Simulation summary

Hg7O3Cl2 (space group Pbcm), +2% biaxial strain in the (001) plane by LDA (remark: doubtful: it relaxed to a cell whose proportions differ from the given one's by over 8%) → computed smallest direct gap 0.729 eV